DFT results

With r2SCAN+rVV10, we obtain for CsRuBr6 (F-43m) a number of 5p electrons per cesium atom in filled states of 6.0, a normalized first moment of the occupied Cs 5p projected density of states about the VBM of -6.64 eV, a number of 4d electrons per ruthenium atom in filled states of 6.3, a normalized first moment of the occupied Ru 4d projected density of states about the VBM of -3.80 eV, a number of 4p electrons per bromine atom in filled states of 5.3 and a normalized first moment of the occupied Br 4p projected density of states about the VBM of -1.71 eV.
Calculations on MgHfRuRh (F4̄3m) with DFT (r2SCAN) yield a number of 5d electrons per hafnium atom in filled states of 2.9, a mean energy of the filled hafnium 5d states measured from the Fermi level of -2.57 eV, a number of 4d electrons per ruthenium atom in filled states of 7.7, a mean energy of the filled ruthenium 4d states measured from the Fermi level of -1.76 eV, a number of 4d electrons per rhodium atom in filled states of 8.5 and a mean energy of the filled rhodium 4d states measured from the Fermi level of -2.57 eV.
With r2SCAN+U, we obtain for BaSrFe₄O₈ (Cmc2₁) a number of 5p electrons per barium atom in filled states of 5.9, a normalized first moment of the occupied Ba 5p projected density of states about the VBM of -10.45 eV, a number of 3d electrons per iron atom in filled states of 5.8, a normalized first moment of the occupied Fe 3d projected density of states about the VBM of -4.59 eV, a number of 2p electrons per oxygen atom in filled states of 5.2 and a normalized first moment of the occupied O 2p projected density of states about the VBM of -2.10 eV.
With r2SCAN+rVV10, we obtain for Ba₂SrIn₂Sb₄ (C2/m) a number of 5p electrons per barium atom in filled states of 6.0, a mean energy of the filled barium 5p states measured from the Fermi level of -14.10 eV, a number of 5s electrons per indium atom in filled states of 1.2, a mean energy of the filled indium 5s states measured from the Fermi level of -6.19 eV, a number of 5p electrons per indium atom in filled states of 1.9 and a number of 5s electrons per antimony atom in filled states of 1.7.